M-EuTaO4 by r²SCAN+rVV10 (remark: the magnetic order is undecided) => magnetic moment 6.0 μB per formula unit
NiGe(OH)6 [P21] by r²SCANh (remark: the magnetic order is undecided) => total magnetic moment 0.00 μB/formula unit
Sr3CuP2 [P3m1] by r²SCAN+rVV10 => total spin moment 0.00 μB/formula unit
Mg3CdS4 [I4/mmm] by r²SCAN+rVV10 => total magnetic moment 0.00 μB per formula unit
Ni$_{2}$P [Fm$\bar{3}$m] by DFT-PBE => total magnetic moment per formula unit 0.00 μB
KYNb$_{6}$Cl$_{18}$ [R3] by r²SCAN+rVV10 => total spin moment 0.00 μB/formula unit
Zr$_{4}$MoC$_{5}$ [I4/m] by DFT (r2SCAN) => magnetic moment 0.00 μB per formula unit
V2RuRhAs2 [P-4m2] by DFT (r2SCAN) => net magnetic moment per f.u. 1.00 Bohr magnetons
LaPtSb [F$\bar{4}$3m] by DFT (r2SCAN) => total spin moment 0.00 μB per formula unit
Mn3Cr2Ge3O12 [Ia-3d] by r²SCAN+U => magnetic moment 21.0 μB/formula unit
ZnGaN$_{2}$ [P3m1] by DFT (r2SCAN) => magnetic moment per formula unit 0.00 μB
BaV$_{2}$Sb$_{2}$ [C2/m] by DFT (r2SCAN) => net moment per formula unit 0.00 μB
Zr$_{10}$Fe$_{10}$Si$_{10}$H$_{9}$ [P$\bar{4}$] by DFT (r2SCAN) => net magnetic moment 0.00 μB per formula unit
Sb$_{2}$S$_{3}$ [P$\bar{3}$m1] by HSE06+D3 => magnetic moment 0.00 μB per formula unit
ReAlSi [I4$_{1}$/amd] by DFT (r2SCAN) => magnetic moment 0.00 μB per formula unit
KLiTe [P4/nmm] by HSEsol => magnetic moment 0.00 μB per formula unit
PbSc$_{2}$Te$_{4}$ [C2/m] by DFT (r2SCAN) => net magnetic moment 0.00 μB/formula unit
HgBe$_{3}$CrCl$_{8}$ [C2] by r²SCAN+U => magnetic moment 0.00 μB/formula unit
Cs$_{3}$GaO$_{3}$ [C2/m] by DFT-PBEsol => total spin moment per formula unit 0.00 μB
IrPt4Al2Si [Pbam] by DFT (r2SCAN) => magnetic moment 0.00 μB per formula unit
MnFe$_{3}$Co [Imm2] by DFT (r2SCAN) (remark: doubtful: the result may owe much to the strain of another method's geometry; another spin order may be lower) => magnetic moment 12.55 μB per formula unit
La3Zn4Al2 [C2/m] by DFT (r2SCAN) => net magnetic moment per f.u. 1.35 Bohr magnetons
Rb2ZrO3 [C2/m] by DFT (r2SCAN) => total magnetic moment 0.00 μB per formula unit
VTa$_{2}$NbO$_{8}$ [Pmmm] by DFT (r2SCAN) (remark: another spin order may be lower) => magnetic moment 2.66 μB/formula unit
L12 Ni$_{3}$Fe by PW91 => magnetic moment 4.68 μB/formula unit
WFeIrRh [I-4m2] by DFT (r2SCAN) => total magnetic moment 2.79 μB/formula unit
Mn$_{13}$Fe$_{11}$O$_{32}$ [P$\bar{1}$] by r²SCAN+U => total magnetic moment 5.00 μB per formula unit
Hf$_{3}$Ti [P$\bar{6}$m2] by DFT (r2SCAN) => magnetic moment 0.00 μB/formula unit
MoO(OH) [Pnma] by r²SCAN+U => net magnetic moment 0.00 μB/formula unit
LiTiIrPt [F$\bar{4}$3m] by DFT (r2SCAN) => magnetic moment 0.00 μB per formula unit
HfCr$_{2}$In [P4/mmm] by DFT-PBEsol (remark: not the ground state) => magnetic moment per formula unit 4.42 μB
CuZn$_{2}$O$_{3}$ [Pm] by DFT (r2SCAN) => total magnetic moment per formula unit 0.00 μB